DFT results

* trigonal In5GaTe4Se2 (P3m1), neutral tellurium-site vacancy (V_{Te}) (site 4 of 4), 36-atom cell: r²SCAN+SOC density of states within about 0.4 eV of the Fermi energy 0.338 states/eV per atom
* LiRhGa2 (Fm-3m): DFT-PBEsol density of states within about 0.4 eV of the Fermi energy 0.364 states/eV per atom
* hexagonal Zr2PdAl3 (P6_3/mmc), gold atom occupying a palladium lattice site (Au_{Pd}), 1 in 6: r²SCAN+D3(BJ)-ATM+SOC density of states within about 0.4 eV of the Fermi energy 0.785 states/eV per atom
* TiNbZn4 (F-43m), neutral B interstitial, 24-atom cell: r²SCAN+SOC density of states within about 0.4 eV of the Fermi energy 0.699 states/eV per atom